Calculated properties

CsRbNaSb in No. 164
functional: r2SCAN+rVV10
electron occupation of the 5p subshell per antimony atom: 4.7
normalized first moment of the occupied Sb 5p projected density of states about the VBM: -0.41 eV